Simulation summary

Within r2SCAN, CrIr3 (#221) is found to have a Cr magnetic moment of 2.33 Bohr magnetons and an Ir magnetic moment of -0.34 Bohr magnetons.
Within HSE06, cubic cesium germanium bromide is found to have a computed Eg of 0.9 eV.
CaRhGa2 (#63) was studied in r2SCAN, where its width of the photon-energy range with hyperbolic dispersion equals 0.00 eV and its interband ε2 averaged over 800–2500 nm equals 30.
Within r2SCAN, Mo2P3 (#187) is found to have a volume-normalized absorption cross section of a small nanosphere in water (400–700 nm) of 7.6 μm²/μm³ and a volume-normalized absorption cross section of a small nanosphere in water (700–1350 nm) of 3.2 μm²/μm³.
Within r2SCAN, Sc4Si2N (I4/mmm) is found to have a ħω_p (intraband, unscreened) of 2.38 eV, an energy of the lowest-lying plasmon of 15.19 eV, a fraction of incident sunlight absorbed by an opaque specimen of 54 %, a VLT (10 nm film) of 30 %, a width of the photon-energy range with hyperbolic dispersion of 0.00 eV and an interband ε2 averaged over 800–2500 nm of 18.
corundum-type thulium(III) sulfide was studied in r2SCAN, where its Fröhlich polaron constant α of conduction electrons equals 2.18, its electron polaron stabilization energy equals 86 meV, its electron polaron effective mass equals 1.6 m₀, its Fröhlich α (holes) equals 1.93, its hole polaron binding energy equals 76 meV and its polaron-renormalized hole effective mass equals 1.3 m₀.
MgRuO4 (P2/c) was studied in HSE06, where its computed Eg equals 1.4 eV.
Within r2SCAN+U, TiVO4 (#31) is found to have a K/G of 2.80, a longitudinal speed of sound of 8.02 km s⁻¹, a transverse acoustic velocity of 3.94 km s⁻¹, an average speed of sound of 4.43 km s⁻¹, a TD of 588 K and a minimum lattice thermal conductivity of 1.8 W/(m K).
Hf4Rh2In5 (#10) was studied in r2SCAN, where its Drude plasma energy ħΩ_p equals 3.43 eV, its √⟨v_F²⟩ equals 4.96 ×10⁵ m/s, its figure of merit ρ0λ equals 22.4 ×10⁻¹⁶ Ω m², its plasma frequency along the direction where it is lowest equals 2.15 eV, its ħω_p (max) equals 4.47 eV and its product of bulk resistivity and mean free path (ρ0λ) along the optimal axis equals 13.7 ×10⁻¹⁶ Ω m².
Within PET-MAD-S 1.6 (machine-learned potential), NaIn2GaF6 (#225) is found to have a ΔEf of -2.5 eV atom⁻¹.
ScPt6Sb (#123) was studied in r2SCAN, where its reflectance at 450 nm equals 59 %, its reflectance at 550 nm equals 57 %, its reflectance at 633 nm equals 56 % and its reflectance at 650 nm equals 55 %.
Within r2SCAN, Pd incorporated on the Co sublattice (next to 4 Co, 2 Ir and 6 Ni) in IrCo6Ni5 (#65) (1 out of 18) is found to have an a of 3.589 Å, a unit cell dimension b of 10.33 Å, a c of 7.238 Å, a mean dopant-site bond length (CN = 12) of 2.573 Å and a change in cell volume per atom of 1.211 %.
Within r2SCAN, SrRhPtGa2 (P4/nmm) is found to have a DOS at EF with SOC of 0.37 per eV per atom.
Zr3Zn4In2 (C2/m) was studied in r2SCAN, where its ħω_p (intraband, unscreened) equals 3.39 eV, its minimum unscreened ħω_p over polarizations equals 2.64 eV, its energy of the lowest-lying plasmon equals 14.52 eV, its fraction of incident sunlight absorbed by an opaque specimen equals 50 %, its VLT (10 nm film) equals 29 % and its width of the photon-energy range with hyperbolic dispersion equals 0.00 eV.
Within r2SCAN, a dilute Rh solute in alpha-molybdenum disilicide (#139) (remark: it replaces Mo) is found to have an E_sol at the solubility limit of 1.55 eV and a solute relaxation volume of -0.7 Å³ per solute atom.
cubic NdSe (100)/hexagonal InN (11-20) was studied in r2SCAN+rVV10 (remark: this method failed a lab check: work of separation), where its interfacial work of separation equals 2.00 J/m².
chalcopyrite BeGeN2 was studied in r2SCAN, where its bulk modulus B0 equals 209 GPa.
Sr2CuO2(CO3) (#87) was studied in r2SCAN, where its computed Eg equals 0.5 eV.
Na3Tl3CrBr8 (C2/m) was studied in r2SCAN+U+rVV10, where its mean energy of the filled bromine 4p states measured from the valence band edge equals -2.77 eV.
A complex of P incorporated on the Si sublattice and a vacant Si site in zinc-blende Si0.5Ge0.5 (#216) (ordered alloy) was studied in HSE06 (remark: P_Si–v_Si(+1) can rearrange into a lower defect; P_Si–v_Si can rearrange into a lower defect; P_Si(+1) can rearrange into a lower defect), where its binding energy Eb for EF at the VBM (energy released on pairing) equals 0.00 eV.
Within r2SCAN, TiAgCu (#107) is found to have a min. optical phonon freq. at Γ (imag. as negative) of 168.5 cm-1.
Electrons in GaSe2 (P1) was studied in HSE06 with spin–orbit coupling, where its maximum PF/τ at room temperature with a Seebeck coefficient of at least 100 μV/K in magnitude equals 14 ×10¹⁰ W/(m K² s) and its maximum PF/τ at 600 K with a Seebeck coefficient of at least 100 μV/K in magnitude equals 46 ×10¹⁰ W/(m K² s).
Within r2SCAN with spin–orbit coupling, holes in SnSe5 (#12) (remark: The undoped crystal's own electrons and holes change the coefficient by 10 μV/K or more up to 10¹⁸ per cm³ at 600 K and up to 10¹⁹ at 900 K, and the second set's often at heavier doping and lower temperature too. Those values, of which some even have their sign reversed, hang on the gap, and on giving electrons and holes the same relaxation time. r2SCAN usually makes a gap too narrow. HSE06 gives these bands a gap of 0.76 eV) is found to have a thermoelectric power at 600 K and a carrier density of 1e+18 cm⁻³ of 292 μV/K, a thermoelectric power at 600 K and a carrier density of 1e+19 cm⁻³ of 455 μV/K, a thermoelectric power at 600 K and a carrier density of 1e+20 cm⁻³ of 270 μV/K and a thermoelectric power at 600 K and a carrier density of 1e+21 cm⁻³ of 110 μV/K.
Within r2SCAN, Magnéli phase V5O9 is found to have a modulus of rigidity (G) of 97 GPa and a tensile modulus of 252 GPa.